Computed values

At the AFQMC level, antifluorite lithium telluride (on the r2SCAN structure) shows an E_coh of 3.12 eV/atom. In the lab, Li2Te (Fm-3m) shows a cohesive energy of 2.97 eV per atom (heats of formation).
At the r²SCAN level, Am6TeO12 in R-3 shows a saturation magnetization of 1.48 T.
At the HSE06 level, the (100) face of Sc2GeS4 in Pnma, no. 62 (S termination above Ge, from the bulk band edges) shows a CBM depth below vacuum of 3.7 eV.
At the HSE06 level, Ba2Ru2Si2C in C2/m, no. 12 shows a computed band-gap energy of 0.0 eV.
According to r²SCAN, Ti2Co2Pt2ZnAl in P-4m2 has a worst-axis ρ0λ of 23.5 ×10⁻¹⁶ Ω m².
At the r²SCAN+U+rVV10 level, MnBC5O5Cl2 in Fdd2 shows a zz component of the Mn electric-field-gradient tensor in its principal axis system of -4.58 ×10²¹ V/m², an EFG asymmetry parameter η at the Mn site of 0.42, a Mn NQCC (absolute value) of 36.6 MHz, a highest nuclear quadrupole resonance frequency of manganese of 10.6 MHz, a zz component of the B electric-field-gradient tensor in its principal axis system of 2.91 ×10²¹ V/m² and an EFG asymmetry parameter η at the B site of 0.58.
According to HSE06, Na_i in RbNa2BO3 in Pmmn, no. 59 has a trap level Et − Ev (0/+) of 4.70 eV and a trap depth Ec − Et (0/+) of 0.15 eV.
At the r²SCAN+rVV10 level, Sn3IrS8 in R-3m, no. 166 shows a computed electronic band gap of a single layer of 0.00 eV and a computed single-layer bandgap for one spin direction of 2.30 eV.
According to r²SCAN, Sc4CuS2 in Cmcm, no. 63 has a theoretical density of 3.81 g/cm³, a signed distance to the hull of all other phases (positive above) of 14 meV/atom, a crystal binding energy relative to isolated atoms of 4.99 eV/atom and a N(EF) of 0.43 per eV per atom.
At the r²SCAN+SOC level, BaTa6O16 in Amm2 shows a spin splitting ΔEVB of 1 meV, a conduction-electron spin splitting of 1 meV and a linear spin-splitting coefficient of the conduction band of 0.12 eV Å.
According to mBEEF, W3Ti in Fm-3m, no. 225 (on the lattice of W3Mo) has an average vF of 6.007 10⁵ m/s.
At the r²SCAN+rVV10 level, SrPtAs in P2_13, no. 198 shows a magnetic moment per atom of 0.0 Bohr magnetons per atom.
At the r²SCAN with HSE06 band edges level, Sc_i in Y3ScO6 in R-3, no. 148 shows an emission FWHM at 300 K for hole capture in charge state +2 of 0.65 eV.
According to AM05, W2RhAl5 in P4/mmm, no. 123 has a DOS within ~0.4 eV of EF of 0.604 states/eV per atom.
According to r²SCAN, Mg2Zn2S3Se in Pm, no. 6 has a lowest zone-centre optic mode frequency (negative when imaginary) of 66.96 cm-1, a direction-averaged optical dielectric constant of 4.700 and an orientationally averaged refractive index in the long-wavelength limit of 2.168.
At the r²SCAN level, LaCu2Al4Si in Pmm2 shows a CIE L* of 80, an a* of -1, a CIE b* of -2 and a CIELAB chroma C* of 3.